Calculations on the Hg0.125Zn0.875S0.6875Te0.3125–InxGa1−xP (x = 0.625) heterointerface (substrate: Ge(110)) with HSE06 + SOC (remark: this method failed a lab check: barrier for electrons) yield a conduction band discontinuity ΔE_c (positive if higher in In0.625Ga0.375P) of 0.101 eV. Calculations on the β-(AlxGa1−x)2O3 (x = 0.125)–β-(AlxGa1−x)2O3 (x = 0.625) heterointerface (substrate: β-Al0.25Ga1.75O3(010)) with a dielectric-dependent hybrid + SOC yield a conduction band discontinuity ΔE_c (positive if higher in β-Al1.25Ga0.75O3) of 1.035 eV, a theoretical E_g(β-Al0.25Ga1.75O3) of 5.310 eV and a theoretical E_g(β-Al1.25Ga0.75O3) of 6.448 eV. With a dielectric-dependent hybrid + SOC, we obtain for KNbO3/PbTiO3 on SrTiO3(001) (remark: this method failed a lab check: barrier for electrons) a conduction band discontinuity ΔE_c (positive if higher in PbTiO3) of 0.537 eV. With HSE06 + SOC, we obtain for the GaAs–Al0.875Ga0.125As0.4375P0.5625 heterointerface (substrate: GaAs(001)) a conduction band discontinuity ΔE_c (positive if higher in Al0.875Ga0.125As0.4375P0.5625) of -0.110 eV, a valence band discontinuity ΔE_v (positive if higher in GaAs) of 0.696 eV, a theoretical E_g(GaAs) of 1.304 eV and a theoretical E_g(Al0.875Ga0.125As0.4375P0.5625) of 1.890 eV. With HSE06 + SOC, we obtain for the Si1−xGex (x = 0.65625)–Si1−xSnx (x = 0.0625) heterointerface (substrate: Si0.9375Sn0.0625(110)) a conduction band discontinuity ΔE_c (positive if higher in Si0.9375Sn0.0625) of -0.244 eV, a valence band discontinuity ΔE_v (positive if higher in Si0.34375Ge0.65625) of 0.438 eV, a theoretical E_g(Si0.34375Ge0.65625) of 0.770 eV and a theoretical E_g(Si0.9375Sn0.0625) of 0.964 eV. With a dielectric-dependent hybrid + SOC, we obtain for the KNbO3–LaGaO3 heterointerface (substrate: LaGaO3(001)) (remark: this method failed a lab check: barrier for electrons) a conduction band discontinuity ΔE_c (positive if higher in LaGaO3) of 2.777 eV. Calculations on the β-(InxGa1−x)2O3 (x = 0.125)–β-Al0.25In0.5Ga1.25O3 heterointerface (substrate: β-In0.25Ga1.75O3(010)) with a dielectric-dependent hybrid + SOC yield a conduction band discontinuity ΔE_c (positive if higher in β-Al0.25In0.5Ga1.25O3) of -0.0398 eV, a theoretical E_g(β-In0.25Ga1.75O3) of 4.75 eV and a theoretical E_g(β-Al0.25In0.5Ga1.25O3) of 4.57 eV. Calculations on the AlAs1−xSbx (x = 0.8125)–GaSb heterointerface (substrate: InAs(001)) with HSE06 + SOC yield a conduction band discontinuity ΔE_c (positive if higher in GaSb) of -0.299 eV, a valence band discontinuity ΔE_v (positive if higher in AlAs0.1875Sb0.8125) of -0.563 eV, a theoretical E_g(AlAs0.1875Sb0.8125) of 1.472 eV and a theoretical E_g(GaSb) of 0.610 eV. With HSE06 + SOC, we obtain for the InAs–Al0.6875Ga0.3125As0.375Sb0.625 heterointerface (substrate: InP(001)) a conduction band discontinuity ΔE_c (positive if higher in Al0.6875Ga0.3125As0.375Sb0.625) of 1.20 eV, a valence band discontinuity ΔE_v (positive if higher in InAs) of -0.127 eV, a theoretical E_g(InAs) of 0.319 eV and a theoretical E_g(Al0.6875Ga0.3125As0.375Sb0.625) of 1.39 eV. With HSE06 + SOC, we obtain for the In0.9375Al0.0625As0.125P0.875–InxAl1−xAs (x = 0.5625) heterointerface (substrate: InP(001)) a conduction band discontinuity ΔE_c (positive if higher in In0.5625Al0.4375As) of 0.117 eV, a valence band discontinuity ΔE_v (positive if higher in In0.9375Al0.0625As0.125P0.875) of -0.185 eV, a theoretical E_g(In0.9375Al0.0625As0.125P0.875) of 1.362 eV and a theoretical E_g(In0.5625Al0.4375As) of 1.293 eV. With a dielectric-dependent hybrid + SOC, we obtain for the KNbO3–KTaxNb1−xO3 (x = 0.75) heterointerface (substrate: KNbO3(001)) (remark: this method failed a lab check: barrier for electrons) a conduction band discontinuity ΔE_c (positive if higher in KTa0.75Nb0.25O3) of 0.397 eV. Calculations on the GaAs1−xSbx (x = 0.25)–In0.5625Al0.25Ga0.1875As0.9375Sb0.0625 heterointerface (substrate: AlAs0.875Sb0.125(001)) with HSE06 + SOC yield a conduction band discontinuity ΔE_c (positive if higher in In0.5625Al0.25Ga0.1875As0.9375Sb0.0625) of -0.163 eV, a valence band discontinuity ΔE_v (positive if higher in GaAs0.75Sb0.25) of 0.206 eV, a theoretical E_g(GaAs0.75Sb0.25) of 0.887 eV and a theoretical E_g(In0.5625Al0.25Ga0.1875As0.9375Sb0.0625) of 0.930 eV. Calculations on the AlxGa1−xAs (x = 0.75)–AlxGa1−xAs (x = 0.25) heterointerface (substrate: GaAs(001)) with HSE06 + SOC yield a conduction band discontinuity ΔE_c (positive if higher in Al0.25Ga0.75As) of -0.0474 eV, a valence band discontinuity ΔE_v (positive if higher in Al0.75Ga0.25As) of -0.290 eV, a theoretical E_g(Al0.75Ga0.25As) of 1.96 eV and a theoretical E_g(Al0.25Ga0.75As) of 1.62 eV. With a dielectric-dependent hybrid + SOC, we obtain for the PbSnO3–KNbO3 heterointerface (substrate: Y0.5Bi0.5ScO3(001)) (remark: this method failed a lab check: barrier for electrons) a conduction band discontinuity ΔE_c (positive if higher in KNbO3) of -0.677 eV. Calculations on KTa0.5Nb0.5O3/SrHf0.25Ti0.75O3 on SrHf0.25Ti0.75O3(001) with a dielectric-dependent hybrid + SOC (remark: this method failed a lab check: barrier for electrons) yield a conduction band discontinuity ΔE_c (positive if higher in SrHf0.25Ti0.75O3) of 0.468 eV. With HSE06 + SOC, we obtain for the Si1−xGex (x = 0.03125)–Si1−xGex (x = 0.375) heterointerface (substrate: Si(001)) a conduction band discontinuity ΔE_c (positive if higher in Si0.625Ge0.375) of 0.118 eV, a valence band discontinuity ΔE_v (positive if higher in Si0.96875Ge0.03125) of -0.359 eV, a theoretical E_g(Si0.96875Ge0.03125) of 1.10 eV and a theoretical E_g(Si0.625Ge0.375) of 0.856 eV. With HSE06 + SOC, we obtain for the GaAs1−xSbx (x = 0.75)–Al0.4375Ga0.5625As0.5Sb0.5 heterointerface (substrate: InP(001)) a conduction band discontinuity ΔE_c (positive if higher in Al0.4375Ga0.5625As0.5Sb0.5) of 0.252 eV, a valence band discontinuity ΔE_v (positive if higher in GaAs0.25Sb0.75) of 0.457 eV, a theoretical E_g(GaAs0.25Sb0.75) of 0.634 eV and a theoretical E_g(Al0.4375Ga0.5625As0.5Sb0.5) of 1.34 eV. Calculations on Ge/Zn0.4375Cd0.5625S on Ge(110) with HSE06 + SOC (remark: this method failed a lab check: barrier for electrons) yield a conduction band discontinuity ΔE_c (positive if higher in Zn0.4375Cd0.5625S) of -0.266 eV. Calculations on the InAs–InxGa1−xAs (x = 0.75) heterointerface (substrate: InAs(001)) with HSE06 + SOC yield a conduction band discontinuity ΔE_c (positive if higher in In0.75Ga0.25As) of 0.002 eV, a valence band discontinuity ΔE_v (positive if higher in InAs) of -0.077 eV, a theoretical E_g(InAs) of 0.300 eV and a theoretical E_g(In0.75Ga0.25As) of 0.226 eV. Calculations on the BaTixGe1−xO3 (x = 0.5)–La0.5Bi0.5Al0.5In0.5O3 heterointerface (substrate: LSAT(001)) with a dielectric-dependent hybrid + SOC (remark: this method failed a lab check: barrier for electrons) yield a conduction band discontinuity ΔE_c (positive if higher in La0.5Bi0.5Al0.5In0.5O3) of 0.292 eV. With a dielectric-dependent hybrid + SOC, we obtain for the K0.5Na0.5Nb0.5Sb0.5O3–SrHfO3 heterointerface (substrate: La0.5Y0.5ScO3(001)) (remark: this method failed a lab check: barrier for electrons) a conduction band discontinuity ΔE_c (positive if higher in SrHfO3) of 1.744 eV. Calculations on the LaAlO3–LaGaO3 heterointerface (substrate: LaGaO3(001)) with a dielectric-dependent hybrid + SOC (remark: this method failed a lab check: barrier for electrons) yield a conduction band discontinuity ΔE_c (positive if higher in LaGaO3) of 0.286 eV. With HSE06 + SOC, we obtain for the Al0.625Ga0.375As0.375Sb0.625–GaAs1−xSbx (x = 0.8125) heterointerface (substrate: InP(001)) a conduction band discontinuity ΔE_c (positive if higher in GaAs0.1875Sb0.8125) of -0.301 eV, a valence band discontinuity ΔE_v (positive if higher in Al0.625Ga0.375As0.375Sb0.625) of -0.453 eV, a theoretical E_g(Al0.625Ga0.375As0.375Sb0.625) of 1.384 eV and a theoretical E_g(GaAs0.1875Sb0.8125) of 0.630 eV. Calculations on the β-(AlxGa1−x)2O3 (x = 0.25)–β-Al1.25In0.25Ga0.5O3 heterointerface (substrate: β-Al1.25In0.25Ga0.5O3(−201)) with a dielectric-dependent hybrid + SOC yield a conduction band discontinuity ΔE_c (positive if higher in β-Al1.25In0.25Ga0.5O3) of 0.420 eV, a theoretical E_g(β-Al0.5Ga1.5O3) of 5.535 eV and a theoretical E_g(β-Al1.25In0.25Ga0.5O3) of 6.013 eV.